DFT results

Within HSE06, sodium hexachlororhodate(III) [P-31c] is found to have a calculated direct band gap of 3.64 eV and a calculated band gap with SOC of 3.58 eV.
Within r2SCAN+U, KFePtO₄ [P2₁/m] is found to have a calculated direct band gap of 1.84 eV.